FrKAu2 [Amm2] was studied in HSE06, where its theoretical band gap equals 0.09 eV. Hf2Pd2Cu2InAl [#115] was studied in r²SCAN, where its resistivity times mean free path along worst axis equals 19.1 ×10⁻¹⁶ Ω m². TiNbWAl [#99] (at 7.5 GPa) was studied in HSE06 (remark: without LO-TO splitting), where its top optical phonon equals 336 cm-1. Ca2ScSi2 [P4/mbm] was studied in r²SCAN, where its density equals 2.52 g/cm³, its energy above competing phases equals 131 meV/atom, its cohesive energy equals 4.05 eV/atom and its states at Fermi level equals 0.04 per eV per atom.